Li2CaSiO4 [I-42m] by hybrid DFT (HSE06) -> unit cell volume 164.3 Å³, number of atoms in the cell 16, volume per atom 10.27 Å³
Sr$_6$SnS$_8$ [Fm-3m] by DFT (r2SCAN) -> unit cell volume 1710 Å³, number of atoms in the cell 60